Computed values

1. strontium stannate (SrSnO3) in Imma, N_O defect, site 8g at 0.25 0.04 0.25, in the growth that favours it most: r2SCAN with HSE06 band edges (remark: The perfect crystal gains by a distortion that a defect or a carrier set off in another calculation, so it is probably unstable at 0 K, and these numbers are for the undistorted form) midgap formation energy 2.98 eV
2. Sr2Y2Si2O in I4/mmm: r2SCAN (remark: metallic, and in good metals electrons carry most of the heat) ratio of bulk to shear moduli (K/G) 1.37, longitudinal speed of sound 5.49 km s⁻¹, speed of sound (transverse waves) 3.34 km s⁻¹, average acoustic velocity 3.69 km s⁻¹, Debye temperature (ΘD) 374 K, amorphous limit of the lattice thermal conductivity 0.78 W m⁻¹ K⁻¹
3. CsSbS2 in P21/c, (100) surface, ending in Sb over S, from the bulk band edges: r2SCAN+rVV10 surface EA 2.7 eV
4. SnHgS2 in P-3m1: PBEsol ΔHf -0.3 eV per atom
5. Ba2SnVO6 in I4/mmm: r2SCAN+U main component Vzz of the EFG tensor at V 3.28 ×10²¹ V/m², vanadium electric field gradient (EFG) asymmetry parameter 0.00, magnitude of the V quadrupole coupling constant 4.12 MHz, highest NQR transition frequency for V 0.882 MHz
6. lithium chromium pyrophosphate (LiCrP2O7) in P2_1, at 600 K: r2SCAN+U frequency at which the normalised accumulated lattice thermal conductivity for 100 nm crystallites reaches 50% 72 cm^-1, frequency at which the normalised accumulated lattice thermal conductivity for 100 nm crystallites reaches 90% 229 cm^-1
7. BiGaTeO6 in P312: r2SCAN atomic volume 13 Å³/atom
8. tantalum digermanide (TaGe2) in P3_212, W_Ta defect, 1 in 9: r2SCAN length of lattice vector a 4.957 Å, c-axis lattice parameter 6.729 Å, average distance from the dopant site to its 10 nearest neighbors 2.770 Å, lattice volume change on a per-atom basis -0.662 %
9. In(101) deposited on ζ-Fe2N-type Mo2C(111): r2SCAN+rVV10 work of separation W_sep 2.46 J/m², effective work of adhesion min(W_sep, 2γ_metal) 1.03 J/m², contact angle (CA) 0 deg, equilibrium interface separation deq 1.42 Å
10. Ni2AgCu5(1 1 0) slab in Pmm2, 8.3 Å film: PBEsol workfunction 5.0 eV
11. C16H10BrNO3 in P-1: r2SCAN+rVV10 magnitude of the Br quadrupole coupling constant 533 MHz, highest NQR transition frequency for Br 267 MHz
12. NbIrAl2 in P4/mmm: HSE06 DOS within ~0.2 eV of EF 0.208 states/eV per atom, ⟨vF⟩ 9.199 10⁵ m/s
13. CuCoGeS4 in Imma, at 600 K: r2SCAN κL,a 5.7 W m⁻¹ K⁻¹, κph ∥ b 5.2 W m⁻¹ K⁻¹, lattice thermal conductivity along [001] 5.8 W m⁻¹ K⁻¹
14. Ti3NbPd in C2/m: r2SCAN average net Bader charge per Ti atom 0.74 e, average net Bader charge per Nb atom -0.79 e, average net Bader charge per Pd atom -1.42 e
15. C12H32N2O20P4Sn6 in P-1: r2SCAN+rVV10 tin 5p occupation number per atom 1.2, occupied Sn 5p band centre relative to the VBM -2.92 eV, carbon 2p occupation number per atom 3.0, occupied C 2p band centre relative to the VBM -5.42 eV, phosphorus 3p occupation number per atom 1.1, occupied P 3p band centre relative to the VBM -5.93 eV
16. ZnCoFe4O8 in R3m: r2SCAN+U μ_Co -2.41 μ_B
17. Hg3Zn4Se7 in P63, temperature: 300: r2SCAN lattice thermal conductivity along the c axis at 300 K (BTE, r2SCAN) 1.02 W m⁻¹ K⁻¹
18. Ba2Am(BO3)2 in C2/m: r2SCAN mean Bader atomic volume of barium 23.6 Å^3, mean Bader atomic volume of americium 20.3 Å^3, mean Bader atomic volume of boron 1.7 Å^3, mean Bader atomic volume of oxygen 15.3 Å^3
19. La3Y4Ag in P4/mmm: r2SCAN ħω_p 2.99 eV, rms electron group velocity at EF 3.91 ×10⁵ m/s, λ × ρ0 22.1 ×10⁻¹⁶ Ω m², plasma frequency along the direction where it is lowest 1.21 eV, plasma frequency along the direction where it is highest 3.55 eV, best-axis ρλ 15.7 ×10⁻¹⁶ Ω m²
20. monolayer MoS2/TaN(110) interface: r2SCAN+rVV10 energy per unit area to separate the interface into unrelaxed slabs 1.645 J/m², interfacial separation d_int 2.456 Å, contact work function 4.482 eV, vacuum-level shift ΔE_vac upon sheet adsorption 0.273 eV
21. Cs2KVF6(01-12) slab in R-3m, terminated by half a plane of Cs over F, from the bulk band edges: r2SCAN+U surface EA 1.4 eV
22. alpha-bismuth(III) selenide, -1% uniaxial strain along [11-20]: r2SCAN+D3(BJ) calculated lowest direct band-gap energy E_dir 0.644 eV; vs experiment: unstrained Bi2Se3 (tetradymite, R-3m): band gap 0.27 eV (298 K)
23. BaEuFe2O5 in P4/mmm: r2SCAN+U energy above the convex hull 0.0 meV atom⁻¹, ρ 6.75 g/cm3
24. La2Ru2Zn15 in R-3m: r2SCAN (remark: metallic, and in good metals electrons carry most of the heat) ratio of bulk to shear moduli (K/G) 1.89, longitudinal speed of sound 4.58 km s⁻¹, speed of sound (transverse waves) 2.55 km s⁻¹, average acoustic velocity 2.84 km s⁻¹, Debye temperature (ΘD) 335 K, amorphous limit of the lattice thermal conductivity 0.85 W m⁻¹ K⁻¹